Calculated properties

Nb5C4N (space group P-6m2) | linear response in r2SCAN | electron-phonon interaction constant λ: 0.60
Hf3Ti2TaN6 (space group Cm) | linear response in r2SCAN | electron-phonon interaction constant λ: 0.91